{"compound": "Cr2O(PO4)", "space_group": "C2/c", "method": "r²SCAN+U", "heat capacity C_v at 50 K [J/(mol K)]": 15.2, "heat capacity C_v at 100 K [J/(mol K)]": 48.8, "heat capacity C_v at 200 K [J/(mol K)]": 102.4, "heat capacity C_v at 298 K [J/(mol K)]": 133.6, "heat capacity C_v at 600 K [J/(mol K)]": 175.2, "heat capacity C_v at 1000 K [J/(mol K)]": 189.6}
{"compound": "Sc3S", "space_group": "Cmcm", "method": "r2SCAN", "heat capacity C_v at 50 K [J/(mol K)]": 16.4, "heat capacity C_v at 100 K [J/(mol K)]": 53.2, "heat capacity C_v at 200 K [J/(mol K)]": 83.6, "heat capacity C_v at 298 K [J/(mol K)]": 92.0, "heat capacity C_v at 600 K [J/(mol K)]": 97.6, "heat capacity C_v at 1000 K [J/(mol K)]": 99.2}
{"compound": "Mg-Ti-Ni-Bi compound MgTiNi₂Bi₂", "space_group": "I-42d, tetragonal", "method": "r2SCAN", "heat capacity C_v at 50 K [J/(mol K)]": 41.4, "heat capacity C_v at 100 K [J/(mol K)]": 93.0, "heat capacity C_v at 200 K [J/(mol K)]": 130.8, "heat capacity C_v at 298 K [J/(mol K)]": 140.4, "heat capacity C_v at 600 K [J/(mol K)]": 147.6, "heat capacity C_v at 1000 K [J/(mol K)]": 148.8}
{"compound": "C10H10CuN6O6", "space_group": "P-1", "method": "r²SCAN+rVV10", "heat capacity C_v at 50 K [J/(mol K)]": 86, "heat capacity C_v at 100 K [J/(mol K)]": 168, "heat capacity C_v at 200 K [J/(mol K)]": 264, "heat capacity C_v at 298 K [J/(mol K)]": 346, "heat capacity C_v at 600 K [J/(mol K)]": 544, "heat capacity C_v at 1000 K [J/(mol K)]": 667}
{"compound": "BaFeSe₂O₈", "space_group": "P-1, triclinic", "method": "r²SCAN+U", "heat capacity C_v at 50 K [J/(mol K)]": 54, "heat capacity C_v at 100 K [J/(mol K)]": 115, "heat capacity C_v at 200 K [J/(mol K)]": 185, "heat capacity C_v at 298 K [J/(mol K)]": 223, "heat capacity C_v at 600 K [J/(mol K)]": 272, "heat capacity C_v at 1000 K [J/(mol K)]": 289}
{"compound": "zirconium aluminum carbide ZrAl₈C₇", "space_group": "R-3m, rhombohedral", "method": "r2SCAN", "heat capacity C_v at 50 K [J/(mol K)]": 16, "heat capacity C_v at 100 K [J/(mol K)]": 74, "heat capacity C_v at 200 K [J/(mol K)]": 192, "heat capacity C_v at 298 K [J/(mol K)]": 267, "heat capacity C_v at 600 K [J/(mol K)]": 355, "heat capacity C_v at 1000 K [J/(mol K)]": 382}
{"compound": "MgSc2O4", "space_group": "Fd-3m", "method": "r2SCAN", "heat capacity C_v at 50 K [J/(mol K)]": 7.7, "heat capacity C_v at 100 K [J/(mol K)]": 37.1, "heat capacity C_v at 200 K [J/(mol K)]": 98.7, "heat capacity C_v at 298 K [J/(mol K)]": 131.6, "heat capacity C_v at 600 K [J/(mol K)]": 161.7, "heat capacity C_v at 1000 K [J/(mol K)]": 170.1}
{"compound": "cobalt hydroxybromide (Co2(OH)3Br)", "space_group": "C2/m, monoclinic", "method": "r²SCAN+U", "heat capacity C_v at 50 K [J/(mol K)]": 29.7, "heat capacity C_v at 100 K [J/(mol K)]": 68.4, "heat capacity C_v at 200 K [J/(mol K)]": 117.9, "heat capacity C_v at 298 K [J/(mol K)]": 146.7, "heat capacity C_v at 600 K [J/(mol K)]": 181.8, "heat capacity C_v at 1000 K [J/(mol K)]": 196.2}
{"compound": "Fe₂(C₂O₄)(HPO₄)₂·2H₂O", "space_group": "P-1, triclinic", "method": "r²SCAN+U+rVV10", "heat capacity C_v at 50 K [J/(mol K)]": 49, "heat capacity C_v at 100 K [J/(mol K)]": 138, "heat capacity C_v at 200 K [J/(mol K)]": 268, "heat capacity C_v at 298 K [J/(mol K)]": 354, "heat capacity C_v at 600 K [J/(mol K)]": 491, "heat capacity C_v at 1000 K [J/(mol K)]": 562}
{"compound": "ilmenite-type MnZnO₃", "method": "r²SCAN+U", "heat capacity C_v at 50 K [J/(mol K)]": 10.0, "heat capacity C_v at 100 K [J/(mol K)]": 31.5, "heat capacity C_v at 200 K [J/(mol K)]": 69.5, "heat capacity C_v at 298 K [J/(mol K)]": 92.0, "heat capacity C_v at 600 K [J/(mol K)]": 114.5, "heat capacity C_v at 1000 K [J/(mol K)]": 121.0}
{"compound": "silver bismuth tungstate (AgBiW2O8)", "space_group": "I-4, tetragonal", "method": "r2SCAN", "heat capacity C_v at 50 K [J/(mol K)]": 73, "heat capacity C_v at 100 K [J/(mol K)]": 132, "heat capacity C_v at 200 K [J/(mol K)]": 197, "heat capacity C_v at 298 K [J/(mol K)]": 233, "heat capacity C_v at 600 K [J/(mol K)]": 276, "heat capacity C_v at 1000 K [J/(mol K)]": 290}
{"compound": "barium strontium magnesium phosphide BaSrMgP₂", "space_group": "Cmc2₁, orthorhombic", "method": "r²SCAN+rVV10", "heat capacity C_v at 50 K [J/(mol K)]": 35.5, "heat capacity C_v at 100 K [J/(mol K)]": 76.0, "heat capacity C_v at 200 K [J/(mol K)]": 107.5, "heat capacity C_v at 298 K [J/(mol K)]": 116.5, "heat capacity C_v at 600 K [J/(mol K)]": 122.5, "heat capacity C_v at 1000 K [J/(mol K)]": 124.0}
{"compound": "RhCoAsO₆", "space_group": "P-31c, trigonal", "method": "r²SCAN+U", "heat capacity C_v at 50 K [J/(mol K)]": 14.4, "heat capacity C_v at 100 K [J/(mol K)]": 52.2, "heat capacity C_v at 200 K [J/(mol K)]": 120.6, "heat capacity C_v at 298 K [J/(mol K)]": 162.0, "heat capacity C_v at 600 K [J/(mol K)]": 205.2, "heat capacity C_v at 1000 K [J/(mol K)]": 216.9}
{"compound": "MnZnSr₂O₂S₂", "space_group": "P3m1, trigonal", "method": "r2SCAN", "heat capacity C_v at 50 K [J/(mol K)]": 47.2, "heat capacity C_v at 100 K [J/(mol K)]": 102.4, "heat capacity C_v at 200 K [J/(mol K)]": 156.8, "heat capacity C_v at 298 K [J/(mol K)]": 176.8, "heat capacity C_v at 600 K [J/(mol K)]": 192.8, "heat capacity C_v at 1000 K [J/(mol K)]": 196.8}
{"compound": "Lu2Cu(SO4)2(TeO3)2", "space_group": "P-1", "method": "r2SCAN", "heat capacity C_v at 50 K [J/(mol K)]": 84, "heat capacity C_v at 100 K [J/(mol K)]": 181, "heat capacity C_v at 200 K [J/(mol K)]": 298, "heat capacity C_v at 298 K [J/(mol K)]": 370, "heat capacity C_v at 600 K [J/(mol K)]": 464, "heat capacity C_v at 1000 K [J/(mol K)]": 500}
{"compound": "strontium silver silicide SrAg₂Si₂", "space_group": "I4/mmm, tetragonal", "method": "r2SCAN", "heat capacity C_v at 50 K [J/(mol K)]": 44.0, "heat capacity C_v at 100 K [J/(mol K)]": 82.0, "heat capacity C_v at 200 K [J/(mol K)]": 109.0, "heat capacity C_v at 298 K [J/(mol K)]": 117.0, "heat capacity C_v at 600 K [J/(mol K)]": 122.5, "heat capacity C_v at 1000 K [J/(mol K)]": 124.0}
{"compound": "alpha-nickel(II) molybdate (NiMoO4)", "space_group": "C2/m, monoclinic", "method": "r²SCAN+U", "heat capacity C_v at 50 K [J/(mol K)]": 13.2, "heat capacity C_v at 100 K [J/(mol K)]": 45.0, "heat capacity C_v at 200 K [J/(mol K)]": 88.8, "heat capacity C_v at 298 K [J/(mol K)]": 111.0, "heat capacity C_v at 600 K [J/(mol K)]": 136.2, "heat capacity C_v at 1000 K [J/(mol K)]": 144.6}
{"compound": "α-trizinc diphosphate (Zn3(PO4)2)", "method": "r2SCAN", "heat capacity C_v at 50 K [J/(mol K)]": 46, "heat capacity C_v at 100 K [J/(mol K)]": 101, "heat capacity C_v at 200 K [J/(mol K)]": 173, "heat capacity C_v at 298 K [J/(mol K)]": 218, "heat capacity C_v at 600 K [J/(mol K)]": 283, "heat capacity C_v at 1000 K [J/(mol K)]": 307, "expt.": "Zn3(PO4)2 (phase not stated): heat capacity = 234.1 J/(mol K) (298 K)"}
{"compound": "copper ruthenium oxide CuRu₃O₁₂", "space_group": "R3c, rhombohedral", "method": "r2SCAN", "heat capacity C_v at 50 K [J/(mol K)]": 102, "heat capacity C_v at 100 K [J/(mol K)]": 171, "heat capacity C_v at 200 K [J/(mol K)]": 254, "heat capacity C_v at 298 K [J/(mol K)]": 299, "heat capacity C_v at 600 K [J/(mol K)]": 362, "heat capacity C_v at 1000 K [J/(mol K)]": 384}
{"compound": "SrSi₇P₁₀", "space_group": "P1, triclinic", "method": "r2SCAN", "heat capacity C_v at 50 K [J/(mol K)]": 67, "heat capacity C_v at 100 K [J/(mol K)]": 164, "heat capacity C_v at 200 K [J/(mol K)]": 302, "heat capacity C_v at 298 K [J/(mol K)]": 367, "heat capacity C_v at 600 K [J/(mol K)]": 425, "heat capacity C_v at 1000 K [J/(mol K)]": 441}
{"compound": "cesium gadolinium zinc selenide CsGdZnSe₃", "space_group": "Cmcm, orthorhombic", "method": "r²SCAN+rVV10", "heat capacity C_v at 50 K [J/(mol K)]": 69.0, "heat capacity C_v at 100 K [J/(mol K)]": 115.2, "heat capacity C_v at 200 K [J/(mol K)]": 139.2, "heat capacity C_v at 298 K [J/(mol K)]": 144.6, "heat capacity C_v at 600 K [J/(mol K)]": 148.2, "heat capacity C_v at 1000 K [J/(mol K)]": 149.4}
{"compound": "copper scandium telluride CuSc₅Te₈", "space_group": "F-43m, cubic", "method": "r²SCAN+rVV10", "heat capacity C_v at 50 K [J/(mol K)]": 148, "heat capacity C_v at 100 K [J/(mol K)]": 255, "heat capacity C_v at 200 K [J/(mol K)]": 319, "heat capacity C_v at 298 K [J/(mol K)]": 335, "heat capacity C_v at 600 K [J/(mol K)]": 346, "heat capacity C_v at 1000 K [J/(mol K)]": 347}
{"compound": "monoclinic Cu2GeS3", "space_group": "Cc", "method": "r2SCAN", "heat capacity C_v at 50 K [J/(mol K)]": 39.0, "heat capacity C_v at 100 K [J/(mol K)]": 79.8, "heat capacity C_v at 200 K [J/(mol K)]": 121.2, "heat capacity C_v at 298 K [J/(mol K)]": 135.6, "heat capacity C_v at 600 K [J/(mol K)]": 145.8, "heat capacity C_v at 1000 K [J/(mol K)]": 148.2, "expt.": "heat capacity = 151 J/(mol K) (300 K)"}
{"compound": "erbium nickel silicide ErNiSi₃", "space_group": "Cmmm, orthorhombic", "method": "r2SCAN", "heat capacity C_v at 50 K [J/(mol K)]": 21.5, "heat capacity C_v at 100 K [J/(mol K)]": 57.0, "heat capacity C_v at 200 K [J/(mol K)]": 94.5, "heat capacity C_v at 298 K [J/(mol K)]": 109.0, "heat capacity C_v at 600 K [J/(mol K)]": 120.5, "heat capacity C_v at 1000 K [J/(mol K)]": 123.0}
{"compound": "SrSbF5", "space_group": "P21/c", "method": "r2SCAN", "heat capacity C_v at 50 K [J/(mol K)]": 46.2, "heat capacity C_v at 100 K [J/(mol K)]": 91.0, "heat capacity C_v at 200 K [J/(mol K)]": 135.8, "heat capacity C_v at 298 K [J/(mol K)]": 154.0, "heat capacity C_v at 600 K [J/(mol K)]": 168.7, "heat capacity C_v at 1000 K [J/(mol K)]": 172.2}
{"compound": "titanium vanadium carbide Ti₃VC₄", "space_group": "Cmmm, orthorhombic", "method": "r2SCAN", "heat capacity C_v at 100 K [J/(mol K)]": 34.4, "heat capacity C_v at 200 K [J/(mol K)]": 96.8, "heat capacity C_v at 298 K [J/(mol K)]": 136.8, "heat capacity C_v at 600 K [J/(mol K)]": 180.0, "heat capacity C_v at 1000 K [J/(mol K)]": 192.0}
{"compound": "Li3LaBi2", "space_group": "P-3m1", "method": "r2SCAN", "heat capacity C_v at 50 K [J/(mol K)]": 54.6, "heat capacity C_v at 100 K [J/(mol K)]": 93.0, "heat capacity C_v at 200 K [J/(mol K)]": 127.2, "heat capacity C_v at 298 K [J/(mol K)]": 138.0, "heat capacity C_v at 600 K [J/(mol K)]": 146.4, "heat capacity C_v at 1000 K [J/(mol K)]": 148.8}
{"compound": "BYF (BaY2F8)", "space_group": "P4/mmm, tetragonal", "method": "r2SCAN", "heat capacity C_v at 50 K [J/(mol K)]": 44, "heat capacity C_v at 100 K [J/(mol K)]": 120, "heat capacity C_v at 200 K [J/(mol K)]": 209, "heat capacity C_v at 298 K [J/(mol K)]": 241, "heat capacity C_v at 600 K [J/(mol K)]": 265, "heat capacity C_v at 1000 K [J/(mol K)]": 271, "expt.": "BaY2F8 (monoclinic, C2/m): heat capacity = 230 J/(mol K)"}
{"compound": "Eu₂H₃Br", "space_group": "P-3m1, trigonal", "method": "r2SCAN", "heat capacity C_v at 50 K [J/(mol K)]": 45.0, "heat capacity C_v at 100 K [J/(mol K)]": 65.4, "heat capacity C_v at 200 K [J/(mol K)]": 81.6, "heat capacity C_v at 298 K [J/(mol K)]": 97.2, "heat capacity C_v at 600 K [J/(mol K)]": 128.4, "heat capacity C_v at 1000 K [J/(mol K)]": 141.0}
{"compound": "CuInSiTe4", "space_group": "I-4", "method": "r²SCAN+rVV10", "heat capacity C_v at 50 K [J/(mol K)]": 77.7, "heat capacity C_v at 100 K [J/(mol K)]": 125.3, "heat capacity C_v at 200 K [J/(mol K)]": 156.8, "heat capacity C_v at 298 K [J/(mol K)]": 165.9, "heat capacity C_v at 600 K [J/(mol K)]": 172.2, "heat capacity C_v at 1000 K [J/(mol K)]": 173.6}
{"compound": "Gd₅As₂O₁₀I", "space_group": "C2/m, monoclinic", "method": "r2SCAN", "heat capacity C_v at 50 K [J/(mol K)]": 88, "heat capacity C_v at 100 K [J/(mol K)]": 193, "heat capacity C_v at 200 K [J/(mol K)]": 313, "heat capacity C_v at 298 K [J/(mol K)]": 371, "heat capacity C_v at 600 K [J/(mol K)]": 425, "heat capacity C_v at 1000 K [J/(mol K)]": 439}
{"compound": "copper titanium selenide Cu₄TiSe₄", "space_group": "I-42m, tetragonal", "method": "r2SCAN", "heat capacity C_v at 50 K [J/(mol K)]": 74.7, "heat capacity C_v at 100 K [J/(mol K)]": 148.5, "heat capacity C_v at 200 K [J/(mol K)]": 198.0, "heat capacity C_v at 298 K [J/(mol K)]": 211.5, "heat capacity C_v at 600 K [J/(mol K)]": 221.4, "heat capacity C_v at 1000 K [J/(mol K)]": 223.2}